Calculated properties

V3WFe2 in P4/mmm, #123 by TM (remark: doubtful) => magnetic moment 1.24 μB per formula unit